First-principles data

Ca5SnSe6 (space group C2/m) by r²SCAN+rVV10 and r²SCAN → frequency of the most intense Raman mode 158 cm^-1, percent area of the most intense Raman band 11, Raman scattering efficiency of the most intense mode 92 ×10⁻⁹ per cm per sr, Raman scattering efficiency integrated over the whole spectrum 820 ×10⁻⁹ per cm per sr, ⟨ε<sub>∞</sub>⟩ 6.16
Mg<sub>2</sub>InSbN<sub>4</sub> (space group Pmn2<sub>1</sub>, No. 31) by r²SCAN → frequency of the most intense Raman mode 685 cm^-1, percent area of the most intense Raman band 31, Raman scattering efficiency of the most intense mode 400 ×10⁻⁹ per cm per sr, Raman scattering efficiency integrated over the whole spectrum 1300 ×10⁻⁹ per cm per sr, ⟨ε<sub>∞</sub>⟩ 5.46
Sr<sub>2</sub>As<sub>6</sub>O<sub>11</sub> (space group P1, No. 1) by r²SCAN → frequency of the most intense Raman mode 576 cm^-1, percent area of the most intense Raman band 7, Raman scattering efficiency of the most intense mode 87 ×10⁻⁹ per cm per sr, Raman scattering efficiency integrated over the whole spectrum 1200 ×10⁻⁹ per cm per sr, ⟨ε<sub>∞</sub>⟩ 3.67
ZnAl<sub>2</sub>Se<sub>2</sub>S<sub>2</sub> (space group C2, No. 5) by r²SCAN → frequency of the most intense Raman mode 146 cm^-1, percent area of the most intense Raman band 37, Raman scattering efficiency of the most intense mode 440 ×10⁻⁹ per cm per sr, Raman scattering efficiency integrated over the whole spectrum 1200 ×10⁻⁹ per cm per sr, ⟨ε<sub>∞</sub>⟩ 5.18
Zn2Mo3O8 (space group P63mc) by r²SCAN+U and r²SCAN → frequency of the most intense Raman mode 462 cm^-1, percent area of the most intense Raman band 16, Raman scattering efficiency of the most intense mode 690 ×10⁻⁹ per cm per sr, Raman scattering efficiency integrated over the whole spectrum 4200 ×10⁻⁹ per cm per sr, ⟨ε<sub>∞</sub>⟩ 6.17
irarsite (IrAsS) (space group P213) by r²SCAN → frequency of the most intense Raman mode 130 cm^-1, percent area of the most intense Raman band 33, Raman scattering efficiency of the most intense mode 820 ×10⁻⁹ per cm per sr, Raman scattering efficiency integrated over the whole spectrum 2500 ×10⁻⁹ per cm per sr, ⟨ε<sub>∞</sub>⟩ 13.83
RbCu<sub>2</sub>TaSe<sub>4</sub> (rubidium copper tantalum selenide) (space group Ama2, No. 40) by r²SCAN+rVV10 and r²SCAN → frequency of the most intense Raman mode 253 cm^-1, percent area of the most intense Raman band 36, Raman scattering efficiency of the most intense mode 1400 ×10⁻⁹ per cm per sr, Raman scattering efficiency integrated over the whole spectrum 3800 ×10⁻⁹ per cm per sr, ⟨ε<sub>∞</sub>⟩ 5.45
Ga3AsTe2Se (space group Cm) by r²SCAN+rVV10 and r²SCAN → frequency of the most intense Raman mode 97 cm^-1, percent area of the most intense Raman band 26, Raman scattering efficiency of the most intense mode 5000 ×10⁻⁹ per cm per sr, Raman scattering efficiency integrated over the whole spectrum 19000 ×10⁻⁹ per cm per sr, ⟨ε<sub>∞</sub>⟩ 9.51
ordered Cd<sub>0.5</sub>Zn<sub>0.5</sub>Se (space group P-4m2, No. 115) by r²SCAN+rVV10 and r²SCAN → frequency of the most intense Raman mode 52 cm^-1, percent area of the most intense Raman band 77, Raman scattering efficiency of the most intense mode 500 ×10⁻⁹ per cm per sr, Raman scattering efficiency integrated over the whole spectrum 660 ×10⁻⁹ per cm per sr, ⟨ε<sub>∞</sub>⟩ 6.50
Li<sub>4</sub>Be<sub>3</sub>(PO<sub>4</sub>)<sub>3</sub>Cl sodalite by r²SCAN → frequency of the most intense Raman mode 1004 cm^-1, percent area of the most intense Raman band 51, Raman scattering efficiency of the most intense mode 31 ×10⁻⁹ per cm per sr, Raman scattering efficiency integrated over the whole spectrum 60 ×10⁻⁹ per cm per sr, ⟨ε<sub>∞</sub>⟩ 2.41
yttrium indate (space group Pnma, No. 62) by r²SCAN → frequency of the most intense Raman mode 420 cm^-1, percent area of the most intense Raman band 16, Raman scattering efficiency of the most intense mode 42 ×10⁻⁹ per cm per sr, Raman scattering efficiency integrated over the whole spectrum 260 ×10⁻⁹ per cm per sr, ⟨ε<sub>∞</sub>⟩ 4.22
Rb<sub>4</sub>CdV<sub>5</sub>O<sub>15</sub>Cl (space group P4, No. 75) by r²SCAN → frequency of the most intense Raman mode 966 cm^-1, percent area of the most intense Raman band 15, Raman scattering efficiency of the most intense mode 140 ×10⁻⁹ per cm per sr, Raman scattering efficiency integrated over the whole spectrum 980 ×10⁻⁹ per cm per sr, ⟨ε<sub>∞</sub>⟩ 3.30